Tl2PtS2 (Pnma) | r²SCAN+rVV10 | volume of the conventional unit cell (20 atoms) 479.0 Å³ | volume per atom 23.95 Å³
monoclinic InHfF5 (P2_1/c) | DFT (r2SCAN) | volume of the conventional unit cell 418.9 Å³ | number of atoms in the cell 28 | volume per atom 14.96 Å³
tetragonal NbSiAs (P4/nmm) | HSE03 | volume of the conventional unit cell 95.79 Å³ | number of atoms in the cell 6 | volume per atom 15.96 Å³
orthorhombic Cs2SrBr4 (Cmce) | r²SCAN+rVV10 | volume of the conventional unit cell 1230 Å³ | number of atoms in the cell 28
C15 LaIr2 | SevenNet-0 (machine-learned potential) | volume of the conventional unit cell 465.7 Å³ | number of formula units Z 8
orthorhombic Mg2AgAlS4 (Ama2) | DFT (r2SCAN) | volume of the conventional unit cell 702.3 Å³ | number of atoms in the cell 32
monoclinic PbPdO4 (P2/c) | r²SCAN+rVV10 | volume of the conventional unit cell (12 atoms) 147.6 Å³
cubic LiVOsPb (F-43m) | PET-MAD-S 1.6 (machine-learned potential) | volume of the conventional unit cell (16 atoms) 249.4 Å³